Computed values

With r2SCAN+rVV10, we obtain for MgAl<sub>2</sub>Te<sub>2</sub>Se<sub>2</sub> in P1 (temperature: 600 K) a grain-interior phonon thermal conductivity parallel to a at 100 nm grain size of 1.7 W/m-K, a b-axis lattice thermal conductivity of a single 100 nm grain of 1.8 W/m-K and a κ<sub>L</sub> ∥ c (within one 100 nm grain) of 2.3 W/m-K.

Calculations on CsPbPO<sub>4</sub> in Pnma (temperature: 300 K) with DFT-r2SCAN yield a grain-interior phonon thermal conductivity parallel to a at 100 nm grain size of 0.63 W/m-K and a κ<sub>L</sub> ∥ c (within one 100 nm grain) of 0.49 W/m-K.

Calculations on Cs2Ni3Se4 in Fmmm (at 300 K) with r2SCAN+rVV10 yield a grain-interior phonon thermal conductivity parallel to a at 100 nm grain size of 2.5 W/m-K, a b-axis lattice thermal conductivity of a single 100 nm grain of 2.3 W/m-K and a κ<sub>L</sub> ∥ c (within one 100 nm grain) of 0.40 W/m-K.

Calculations on NaAuF4 in I4/mcm (at 300 K) with DFT-r2SCAN yield a grain-interior phonon thermal conductivity parallel to a at 100 nm grain size of 1.3 W/m-K, a b-axis lattice thermal conductivity of a single 100 nm grain of 1.3 W/m-K and a κ<sub>L</sub> ∥ c (within one 100 nm grain) of 1.4 W/m-K.